DFT results

According to r2SCAN meta-GGA, Mg₃AgAu (Pm3̄m, cubic) has an Ag-4d N(E_F) per eV per Ag atom of 0.027 and an Au-5d N(E_F) per eV per Au atom of 0.040.

At the r2SCAN meta-GGA level, Hf₄ZnP (I422, tetragonal) shows a Hf-5d N(E_F) per eV per Hf atom of 0.97, a Zn-3d N(E_F) per eV per Zn atom of 0.024 and a P-3p N(E_F) per eV per P atom of 0.071.

According to r2SCAN meta-GGA, UAu2Sn (I4/mmm) has a U-6d N(E_F) per eV per U atom of 0.38, a U-5f N(E_F) per eV per U atom of 0.64, an Au-5d N(E_F) per eV per Au atom of 0.059, a Sn-5s N(E_F) per eV per Sn atom of 0.061 and a Sn-5p N(E_F) per eV per Sn atom of 0.26.

According to r2SCAN+rVV10, CaYbAsBr (R3m, rhombohedral) has a Ca-3d N(E_F) per eV per Ca atom of 0.011, an Yb-5d N(E_F) per eV per Yb atom of 0.010, an Yb-4f N(E_F) per eV per Yb atom of 1.46, an As-4s N(E_F) per eV per As atom of 0.00, an As-4p N(E_F) per eV per As atom of 0.009 and a Br-4p N(E_F) per eV per Br atom of 0.002.

At the r2SCAN+rVV10 level, La₈SnBi₄Te₃ (R3̄m, rhombohedral) shows a La-5d N(E_F) per eV per La atom of 0.46, a La-4f N(E_F) per eV per La atom of 0.079, a Sn-5s N(E_F) per eV per Sn atom of 0.002, a Sn-5p N(E_F) per eV per Sn atom of 0.17, a Bi-6s N(E_F) per eV per Bi atom of 0.001 and a Bi-6p N(E_F) per eV per Bi atom of 0.083.

At the r2SCAN meta-GGA level, SrCu₂Al₉ (I4₁/amd, tetragonal) shows a Sr-4d N(E_F) per eV per Sr atom of 0.37, a Cu-3d N(E_F) per eV per Cu atom of 0.098 and an Al-3p N(E_F) per eV per Al atom of 0.24.

According to r2SCAN meta-GGA, Zr₃Fe₈Ge (R3m, rhombohedral) has a Zr-4d N(E_F) per eV per Zr atom of 0.29, a Fe-3d N(E_F) per eV per Fe atom of 0.32, a Ge-4s N(E_F) per eV per Ge atom of 0.020 and a Ge-4p N(E_F) per eV per Ge atom of 0.24.

At the r2SCAN meta-GGA level, MgFe₂P₂ (I4/mmm, tetragonal) shows a Fe-3d N(E_F) per eV per Fe atom of 0.41 and a P-3p N(E_F) per eV per P atom of 0.076.